Simulation summary

compound & space group & system & method & remark & result \\
\hline
SnBr2 & C2/m & - & LDA & - & lowest ω_opt(Γ) (< 0 if imaginary) 29.13 1/cm \\
RuAl(110)/ScPO4(100) & - & - & r2SCAN+rVV10 with HSE06 band edges & - & n-type Schottky barrier 2.19 eV \\
YScRh2 & P4/mmm & - & r²SCAN & - & Y-4d N(EF) per eV per Y atom 0.27; Sc-3d N(EF) per eV per Sc atom 0.21; Rh-4d N(EF) per eV per Rh atom 0.30 \\
SrAg & Pm-3m & lattice fixed to that of SrMg & r²SCAN & - & mean nearest-neighbour (NN) spacing 3.635 Å; mean distance d_avg of the 8 nearest atoms from the Ag site 3.635 Å \\
YZnPO & P4/nmm & - & r2SCAN shifted to the HSE06 gap & - & calculated excess of the optical onset over the energy gap 1.16 eV; energy at which direct absorption first reaches 10 per micrometre 3.49 eV; α_dir(589 nm) 0.012 per μm; ideal solar cell efficiency η (thickness L = 0.5 μm, direct absorption) 3.4 % \\
ordered Cs0.5Na0.5CdSb(11-20) surface & P-3m1 & d_slab = 12.1 Å & LDA & doubtful: it includes the strain energy of another functional's geometry & γ_surf 0.39 J m⁻² \\
CrIr & Pnma & - & r²SCAN & - & average Cr Bader charge 0.92 e; average Ir Bader charge -0.92 e \\
ordered AgGa0.5Al0.5O2 & P-3m1 & H interstitial defect (H_i) & HSE06 & - & trap level Et − Ev (0/+) 2.37 eV; trap depth Ec − Et (0/+) 0.06 eV \\